Simulation summary

According to r2SCAN, hexagonal Ca2Rh6Pt3B6 (P6/mmm) has a mass per unit volume of 9.48 g cm⁻³, an energy above the convex hull of competing phases of 72 meV/atom, a cohesive energy per atom of 5.92 eV atom⁻¹ and a DOS(EF) of 0.33 per eV per atom.